* hexagonal Sc$_{10}$Si$_{3}$As$_{3}$ in #189: r2SCAN average volume per atom 19.5 Å3/atom
* B2 TaW: r2SCAN average volume per atom 16.8 Å3/atom
* orthorhombic Ba$_{2}$Al$_{2}$Te$_{5}$ in #61: r2SCAN average volume per atom 36.3 Å3/atom
* orthorhombic Be$_{2}$Ge$_{3}$O$_{8}$ in #31: r2SCAN average volume per atom 8.8 Å3/atom
* hexagonal Ta$_{2}$P$_{3}$ in #187: HSE06 average volume per atom 16.7 Å3/atom
* cubic ScNiRuIn in #216: r2SCAN average volume per atom 15.8 Å3/atom
* triclinic CaZrPbO$_{5}$ in #2, uniaxial strain ε = +2.4% along [100]: PBEsol average volume per atom 14.2 Å3/atom
* rhombohedral HfNb$_{3}$O$_{6}$ in #148: r2SCAN average volume per atom 14.0 Å3/atom